DFT-r2SCAN gives ordered Cd0.5Zn0.5S (P-4m2) (remark: signs depend on the cell's orientation) a d15 of -7.7 pC/N and a d31 of -2.6 pC/N.

DFT-r2SCAN predicts that ZnSiAsP (I2_12_12_1) (remark: signs depend on the cell's orientation) has a d14 of 0.6 pC/N, a d25 of 0.5 pC/N and a d36 of 1.8 pC/N.

DFT-r2SCAN predicts that CuCdAlS3 (Cm) (remark: signs depend on the cell's orientation) has a d31 of -0.7 pC/N, a d32 of 1.7 pC/N, a d33 of -0.5 pC/N and a d35 of -3.6 pC/N.

r2SCAN+U+rVV10 and HSE06 predicts that InSnVF6 (P1) (remark: signs depend on the cell's orientation) has a d31 of 6.1 pC/N, a d32 of -4.6 pC/N, a d33 of -2.4 pC/N, a d34 of -0.9 pC/N, a d35 of 16.9 pC/N and a d36 of 3.1 pC/N.

r2SCAN+rVV10 and r2SCAN predicts that Zn2SnSe4 (I-4) (remark: signs depend on the cell's orientation) has a d14 of -4.8 pC/N, a d15 of 2.8 pC/N, a d31 of 1.7 pC/N and a d36 of -4.8 pC/N.

DFT-r2SCAN gives MgAl2SnO6 (R3) (remark: signs depend on the cell's orientation) a d11 of -0.6 pC/N, a d14 of 0.9 pC/N, a d15 of 4.2 pC/N, a d22 of 0.8 pC/N, a d31 of -0.1 pC/N and a d33 of 4.3 pC/N.

DFT-r2SCAN gives Cu3PSe3S (Cm) (remark: signs depend on the cell's orientation) a d11 of -1.4 pC/N, a d12 of -0.3 pC/N, a d13 of 1.3 pC/N, a d15 of -0.5 pC/N, a d24 of 2.7 pC/N and a d26 of 1.1 pC/N.

DFT-r2SCAN gives Cu3TaTeS3 (R3m) (remark: signs depend on the cell's orientation) a d15 of -2.6 pC/N, a d22 of -2.4 pC/N, a d31 of -1.7 pC/N and a d33 of 1.1 pC/N.